formula, symmetry, method, calculated E_g [eV]
RbAgTe, P4/nmm, hybrid DFT (HSE06), 1.67